First-principles data

Q: What does perturbation theory (r²SCAN) give for Ga12CdCs4Sb6P4 [Cm]?
A: The optical dielectric constant (AMSET input) is 15.2.